{"formula": "Ti2Pd5Cu", "sg": "#139", "xc": "SevenNet-l3i5 (machine-learned potential)", "conventional cell volume (Z = 2) [Å³]": 238.1}
{"formula": "Mg3Pd4Si", "sg": "#139", "xc": "r2SCAN", "conventional cell volume [Å³]": 241.0, "number of atoms in the cell": 16}
{"formula": "BaCd2PtSi", "sg": "#107", "xc": "optB86b-vdW", "conventional cell volume [Å³]": 235.6, "number of formula units Z": 2}
{"formula": "NbRu", "sg": "P4/mmm", "xc": "r2SCAN", "conventional cell volume (2 atoms) [Å³]": 31.62}
{"formula": "LaPtAuZn2", "sg": "#129", "xc": "r2SCAN", "conventional cell volume [Å³]": 199.8, "number of formula units Z": 2, "volume per atom [Å³]": 19.98}
{"formula": "Ga5Al3P8", "sg": "R3m", "xc": "PBEsol", "conventional cell volume (hexagonal axes) [Å³]": 971.9, "number of atoms in the cell": 48, "volume per atom [Å³]": 20.25}
{"formula": "ordered Cs1.5Rb0.5PdTe2", "sg": "#5", "xc": "PBEsol", "conventional cell volume (20 atoms) [Å³]": 727.9}
{"formula": "Al2V4O13", "sg": "#12", "xc": "r2SCAN", "conventional cell volume (38 atoms) [Å³]": 419.5}
{"formula": "post-perovskite magnesium metagermanate", "sg": "#63", "xc": "SevenNet-0 (machine-learned potential)", "conventional cell volume (20 atoms) [Å³]": 188.5}
{"formula": "TiTaW2", "sg": "Pmmm", "xc": "LDA", "conventional cell volume (Z = 1) [Å³]": 62.99}
{"formula": "PdPt2Cu", "sg": "#123", "xc": "EAM (force field)", "conventional cell volume (4 atoms) [Å³]": 55.47}
{"formula": "CuNi2TeO6", "sg": "#1", "xc": "r²SCAN+U", "conventional cell volume [Å³]": 105.4, "number of formula units Z": 1}
{"formula": "Al2AsSb", "sg": "#160", "xc": "PBE", "conventional cell volume (hexagonal axes) [Å³]": 321.0, "number of formula units Z": 3}
{"formula": "MgIr2Sn2", "sg": "#59", "xc": "r2SCAN", "conventional cell volume (Z = 2) [Å³]": 187.7}
{"formula": "Na16Pt7GeH16F64", "sg": "#12", "xc": "r2SCAN", "conventional cell volume (208 atoms) [Å³]": 2357, "volume per atom [Å³]": 11.33}
{"formula": "LaZnAlGaSn", "sg": "#99", "xc": "PBEsol", "conventional cell volume [Å³]": 430.4, "number of formula units Z": 4, "volume per atom [Å³]": 21.52}
{"formula": "gamma-Nb4N3", "xc": "PET-OMat-S (machine-learned potential)", "conventional cell volume [Å³]": 170.9, "number of atoms in the cell": 14}
{"formula": "CaRhO6I", "sg": "#149", "xc": "r2SCAN", "conventional cell volume (9 atoms) [Å³]": 116.2}
{"formula": "CdHgSTe", "sg": "Cm", "xc": "PBEsol", "conventional cell volume [Å³]": 469.9, "number of formula units Z": 4}
{"formula": "LiCuMnS2", "sg": "#11", "xc": "r2SCAN", "conventional cell volume (Z = 2) [Å³]": 166.4, "volume per atom [Å³]": 16.64}
{"formula": "CaNi2Si2", "sg": "#139", "xc": "r2SCAN", "conventional cell volume (10 atoms) [Å³]": 151.4}
{"formula": "ScBC3", "sg": "#55", "xc": "PBE", "conventional cell volume (20 atoms) [Å³]": 178.0}
{"formula": "zirconium tritelluride", "sg": "#11", "xc": "LDA", "conventional cell volume [Å³]": 224.5, "number of formula units Z": 2, "volume per atom [Å³]": 28.06}
{"formula": "Y4SeS3Te2", "sg": "#5", "xc": "r2SCAN", "conventional cell volume [Å³]": 615.5, "number of formula units Z": 2}